First-principles data

| Compound | Case | Functional | Remark | Formation energy (charge +1) [eV] | Formation energy (charge 0) [eV] | Formation energy (charge -1) [eV] | Formation energy (charge -2) [eV] |
|---|---|---|---|---|---|---|---|
| a-ZrSiO<sub>4</sub> | substitutional carbon on the silicon site (C<sub>Si</sub>), site average, E<sub>F</sub> − E<sub>V</sub> = 0, elemental references: C (graphite), Si | r²SCAN | the same calculation in HSE06 failed its lab check; a learned potential made the glass | 5.06 | 5.27 | 9.43 | 12.39 |